Simulation summary

orthorhombic Sm6Co2Ga intermetallic (Immm) by r2SCAN meta-GGA -> largest sphere-integrated spin magnetic moment (4f moments omitted) 1.07 μ_B